Calculated properties

Calculations on an orthorhombic Bi2GeO5(100)/cubic Cu3TaS4(100) junction with r2SCAN+rVV10 yield a minimum atom–atom distance between film and substrate of 2.02 Å.
Calculations on P63/mmc Ti(0001) on Cmcm InPO4(011) with r2SCAN+rVV10 yield a minimum atom–atom distance between film and substrate of 2.03 Å and an interface dipole (ID) of -0.39 eV.
Calculations on a fcc Au(111)/orthorhombic BaBr2(100) junction with r2SCAN+rVV10 yield a minimum atom–atom distance between film and substrate of 2.74 Å and an interface dipole (ID) of 0.334 eV.
Calculations on a spinel MgIn2S4(100)/cubic GaP(100) junction with r2SCAN+rVV10 yield a minimum atom–atom distance between film and substrate of 2.33 Å and an interface dipole (ID) of -0.354 eV.
With r2SCAN+rVV10, we obtain for a tetragonal YSi2(001)/cubic CdS(110) junction a minimum atom–atom distance between film and substrate of 2.54 Å and an interface dipole (ID) of -0.19 eV.
Calculations on a fluorite-type NiSi2(110)/orthorhombic AlGaN2(100) [wurtzite (11-20)] junction with r2SCAN+rVV10 yield a minimum atom–atom distance between film and substrate of 1.81 Å and an interface dipole (ID) of 0.70 eV.
With r2SCAN+rVV10, we obtain for Pa-3 PdAs2(100) on P-4m2 CdZnTe2(100) [zincblende (110)] a minimum atom–atom distance between film and substrate of 2.44 Å and an interface dipole (ID) of 0.167 eV.
Calculations on a pyrite-type CuS2(100)/cubic NaCl(100) junction with r2SCAN+rVV10 yield a minimum atom–atom distance between film and substrate of 2.91 Å and an interface dipole (ID) of 0.228 eV.
With r2SCAN+rVV10, we obtain for a cubic ZnGa2O4(100)/cubic MgSe(100) junction a minimum atom–atom distance between film and substrate of 1.92 Å.
With r2SCAN+rVV10, we obtain for F-43m LiAlGe(110) on Pn-3m Cu2O(110) a minimum atom–atom distance between film and substrate of 1.82 Å.
Calculations on I41/amd Mo2N(001) on F-43m TiCoSb(100) with r2SCAN+rVV10 yield a minimum atom–atom distance between film and substrate of 2.61 Å and an interface dipole (ID) of 0.02 eV.
With r2SCAN+rVV10, we obtain for a fcc Pd(110)/tetragonal Ga2Te5(101) junction a minimum atom–atom distance between film and substrate of 2.46 Å and an interface dipole (ID) of 0.0716 eV.
With r2SCAN+rVV10, we obtain for a L12 VRh3(110)/perovskite CaSnO3(100) junction a minimum atom–atom distance between film and substrate of 1.76 Å and an interface dipole (ID) of -0.616 eV.
With r2SCAN+rVV10, we obtain for a TiSi2(001) (Fddd)/triclinic In4Sn3O12(001) junction a minimum atom–atom distance between film and substrate of 1.69 Å and an interface dipole (ID) of -1.16 eV.
With r2SCAN+rVV10, we obtain for Pnma ZrGe(110) on I-42d CuBSe2(101) a minimum atom–atom distance between film and substrate of 2.33 Å and an interface dipole (ID) of -0.103 eV.
With r2SCAN+rVV10, we obtain for a γ′-Cu3Al(001)/cubic BaTe(100) junction a minimum atom–atom distance between film and substrate of 2.77 Å and an interface dipole (ID) of 1.55 eV.
Calculations on Pm-3m RuAl(110) on Pnma MoO3(100) with r2SCAN+rVV10 yield a minimum atom–atom distance between film and substrate of 1.81 Å and an interface dipole (ID) of -1.75 eV.
Calculations on a cubic SrTl(110)/ferroelectric orthorhombic ZrO2(110) junction with r2SCAN+rVV10 yield a minimum atom–atom distance between film and substrate of 2.37 Å and an interface dipole (ID) of 1.26 eV.
With r2SCAN+rVV10, we obtain for a bcc Ta(100)/cubic SrTe(100) junction a minimum atom–atom distance between film and substrate of 3.12 Å and an interface dipole (ID) of 1.38 eV.
With r2SCAN+rVV10, we obtain for an orthorhombic FeB(210)/cubic NaCl(100) junction a minimum atom–atom distance between film and substrate of 2.76 Å and an interface dipole (ID) of 1.31 eV.
Calculations on P63/mmc Ru(0001) on R-3c PrAlO3(0001) with r2SCAN+rVV10 yield a minimum atom–atom distance between film and substrate of 2.14 Å and an interface dipole (ID) of 1.44 eV.
Calculations on a tetragonal NbAs(001)/cubic BP(110) junction with r2SCAN+rVV10 yield a minimum atom–atom distance between film and substrate of 2.13 Å.
Calculations on an orthorhombic CaAg(010)/trigonal SrSb2O6(10-12) junction with r2SCAN+rVV10 yield a minimum atom–atom distance between film and substrate of 2.15 Å and an interface dipole (ID) of -1.17 eV.
Calculations on P3121 GeO2(10-11) on P-421m BaSe3(001) with r2SCAN+rVV10 yield a minimum atom–atom distance between film and substrate of 2.30 Å.
Calculations on a cubic Si(111)/cubic C(111) junction with r2SCAN+rVV10 yield a minimum atom–atom distance between film and substrate of 1.95 Å.
Calculations on a cubic La2Hf2O7(110)/rhombohedral BiAlO3(11-20) junction with r2SCAN+rVV10 yield a minimum atom–atom distance between film and substrate of 1.80 Å.
Calculations on a cubic Ir(111)/trigonal SrMg2Sb2(0001) junction with r2SCAN+rVV10 yield a minimum atom–atom distance between film and substrate of 2.66 Å and an interface dipole (ID) of 2.57 eV.
With r2SCAN+rVV10, we obtain for a tetragonal Nb5Se4(100)/orthorhombic SiS2(100) junction a minimum atom–atom distance between film and substrate of 2.69 Å and an interface dipole (ID) of 0.277 eV.
Calculations on Pm-3m YAg(110) on I41/amd TiO2(101) with r2SCAN+rVV10 yield a minimum atom–atom distance between film and substrate of 2.14 Å and an interface dipole (ID) of -1.62 eV.
Calculations on a rhombohedral Pd20Te7(11-20)/tetragonal BaSe3(100) junction with r2SCAN+rVV10 yield a minimum atom–atom distance between film and substrate of 2.43 Å and an interface dipole (ID) of 0.00 eV.
With r2SCAN+rVV10, we obtain for a pyrochlore La2Sn2O7(100)/tetragonal Si3Ge(110) [diamond structure (100)] junction a minimum atom–atom distance between film and substrate of 1.61 Å.
Calculations on a tetragonal CoPt(001)/tetragonal AlInP2(001) [zincblende (100)] junction with r2SCAN+rVV10 yield a minimum atom–atom distance between film and substrate of 2.21 Å and an interface dipole (ID) of 0.46 eV.